Computed values

compound	space group	functional	remark	result
Cu2ReCl6	P-1	r²SCAN+rVV10	-	unit cell volume (Z = 1) 187.7 Å³; volume per atom 20.86 Å³
Ca11F12MgO12	P1	r2SCAN	-	unit cell volume 461.5 Å³; number of formula units Z 1
V4InAlC2	P-6m2	SOGGA	-	unit cell volume (8 atoms) 98.12 Å³
Tl2InBr4Cl	I4mm	r2SCAN	-	unit cell volume 581.3 Å³; number of atoms in the cell 16
Br5CGd3	P-1	r²SCAN+rVV10	-	unit cell volume (Z = 2) 507.2 Å³; volume per atom 28.18 Å³
BaLa2PdO5	P4/mbm	PBE	-	unit cell volume 286.2 Å³; number of formula units Z 2; volume per atom 15.90 Å³
zinc-blende InP	F-43m	PBE+D3(BJ)	-	unit cell volume 206.3 Å³; number of formula units Z 4
CGe2Si2Sn	Imm2	LDA	-	unit cell volume (12 atoms) 220.2 Å³; volume per atom 18.35 Å³
Fe4MnSi2Ti	I41/amd	PBE	-	unit cell volume (32 atoms) 358.4 Å³; volume per atom 11.20 Å³
CuGaS2	R-3m	r2SCAN	-	unit cell volume (hexagonal axes, Z = 3) 231.0 Å³
HRhScSi	Pnma	r2SCAN	-	unit cell volume 195.7 Å³; number of formula units Z 4; volume per atom 12.23 Å³
SbTaTi	I4/mmm	HSE03	-	unit cell volume 231.1 Å³; number of formula units Z 4; volume per atom 19.26 Å³
Cs2Hg3Se4	Ibam	r²SCAN+rVV10	-	unit cell volume 1155 Å³; number of atoms in the cell 36
Ag3Ga2Zn2	C2/m	r2SCAN	-	unit cell volume (Z = 2) 227.6 Å³; volume per atom 16.26 Å³
GaSe3V	P21/m	r²SCAN+rVV10	-	unit cell volume (10 atoms) 230.6 Å³; volume per atom 23.06 Å³
zincblende Si0.5Ge0.5	-	rSCAN	-	unit cell volume (8 atoms) 171.2 Å³
ordered W0.5Mo0.5S2	P-6m2	r²SCAN+D3(BJ)	-	unit cell volume (6 atoms) 107.5 Å³
TaTiRu2Rh2Co2	Pmmm	PBEsol	-	unit cell volume (Z = 1) 105.2 Å³; volume per atom 13.15 Å³
cubic AlO3Pr	-	r2SCAN	-	unit cell volume (5 atoms) 52.58 Å³
Nb5Zr2	I4/mmm	SevenNet-0 (machine-learned potential)	-	unit cell volume (Z = 2) 277.9 Å³; volume per atom 19.85 Å³
MgAlSb	Cmcm	r²SCAN+rVV10	-	unit cell volume (Z = 4) 331.7 Å³
Al2BiLaO6	Imm2	PBEsol	-	unit cell volume 215.9 Å³; number of formula units Z 2
Mo2V3	R-3m	HSE06	-	unit cell volume (hexagonal axes, Z = 3) 208.7 Å³
F5N2Sb	Immm	PBEsol+D3	doubtful: it relaxed to a cell whose proportions differ from the given one's by over 8%	unit cell volume (Z = 2) 240.5 Å³